Crystal  Symmetry  Functional  Result
rhombohedral TlBO2  R-3  r2SCAN+rVV10  cell volume (hexagonal axes) 1125 Å³; number of atoms in the cell 72; volume per atom 15.63 Å³
rhombohedral GaAlS3 (gallium aluminum sulfide)  R3c  r2SCAN+D4  cell volume (hexagonal axes, 30 atoms) 525.0 Å³
L21 NbRu2Al  -  PBEsol  cell volume 229.7 Å³; number of formula units Z 4; volume per atom 14.36 Å³
orthorhombic intermetallic Ta5W  Cmmm  EAM (force field)  cell volume (12 atoms) 210.9 Å³; volume per atom 17.58 Å³
orthorhombic InAlBAs3  Pmn21  PBEsol  cell volume 250.8 Å³; number of formula units Z 2
monoclinic LaBiO3 (lanthanum bismuth oxide)  P21/c  r2SCAN  cell volume (20 atoms) 345.0 Å³
orthorhombic TaVO5 (tantalum vanadium oxide)  Pmm2  r2SCAN  cell volume (14 atoms) 181.9 Å³; volume per atom 12.99 Å³
orthorhombic intermetallic Hf2TiZr6Ag3  Cmmm  mBEEF  cell volume (Z = 2) 495.0 Å³
orthorhombic Ce2NSCl2  Pmc21  r2SCAN+rVV10  cell volume (Z = 2) 244.1 Å³
tetragonal Ge2Si  I-4m2  PBEsol  cell volume 263.2 Å³; number of formula units Z 4; volume per atom 21.94 Å³
orthorhombic intermetallic Au3Mg4  Fmmm  r2SCAN  cell volume 518.1 Å³; number of atoms in the cell 28
rhombohedral Cd5Se2Te3  R3m  PBEsol  cell volume (hexagonal axes) 950.3 Å³; number of formula units Z 3; volume per atom 31.68 Å³